First-principles data

C₁₅H₁₆AgN₃O₃S(010) surface (P-1, no. 2), terminated by H (out of 3 H), with H, a half-occupied layer of C, C, 2 H, H, C, 2 H (out of 3 H) and C beneath | r2SCAN+rVV10 | computed gap at face 2.90 eV
MoO₃ (100)/ZnSiAs₂ (110) junction | r2SCAN+rVV10 | work of separation 0.60 J/m² | shortest distance across 1.68 Å | interface dipole 1.14 eV
Y₂In₂GaN₅ (R-3m, no. 166), -0.75% biaxial strain in the (10-10) plane | evGW0@r2SCAN | computed smallest direct gap 2.184 eV
sulvanite Cu₃VS₄ | LDA | highest phonon at Γ with LO-TO splitting 465 cm⁻¹
LiMnCrO₄ (Imma, no. 74) | r2SCAN+U | gap slope with pressure 2.7 meV/GPa | computed gap slope with log volume -0.39 eV | computed least direct gap slope with log volume -0.46 eV | log moment slope with log volume 0.34 | hydrostatic bulk modulus 141 GPa
Co4Ni4AsP3 (I4mm), at 5 GPa | GGA-PBEsol | lowest optical phonon at the zone centre (negative if imaginary) 62.65 cm⁻¹
BaSrPt10 (Pmmm) | r²SCAN | interband ε2 (3 eV) 11 | interband ε2 (5 eV) 5.6
a-Ge₀.₂₅Si₀.₃₉S₀.₃₆ | r2SCAN+rVV10 (remark: a learned potential made the glass) | mean Born charge (Ge) 0.48 e | mean Born charge (S) -1.81 e | mean Born charge (Si) 1.36 e
Pb5Zr4TiO15 (Cm), F on O's site, site 4b at 0.17 0.24 0.32, in the growth that favours it most | r2SCAN with HSE06 band edges (remark: further charges may be stable) | formation energy with Fermi level at valence band top (charge +1) -2.27 eV
Ba₂GaMoO₆ (I4/mmm, no. 139) | r2SCAN+U | highest phonon frequency 770 cm-1 | mean phonon frequency 302 cm-1 | Debye temperature of the mean phonon frequency 579 K | widest phonon gap 49 cm-1 | zero point energy 56.2 meV/atom | isochoric specific heat at 298 K 0.381 J/(g K)
Rb2Te5 (C2/m) | r2SCAN+rVV10 | vibrational free energy (50 K) 12 meV/atom | vibrational free energy (100 K) 2 meV/atom | vibrational free energy (200 K) -35 meV/atom | vibrational free energy (298 K) -83 meV/atom | vibrational free energy (600 K) -277 meV/atom | vibrational free energy (1000 K) -594 meV/atom
NiCoCr₄S₈(310) surface (F-43m, no. 216), terminated by a half-occupied layer of S, with Cr (out of NiCoCr₂), a half-occupied layer of S, a half-occupied layer of Cr₂S₄, a half-occupied layer of S, NiCoCr (out of NiCoCr₂), a half-occupied layer of S and Cr₂S₄ beneath | r²SCAN | moment within spheres of topmost atoms (Cr) 2.31 μB | moment within spheres of topmost atoms (Ni) 0.91 μB | moment within spheres of topmost atoms (Co) 2.36 μB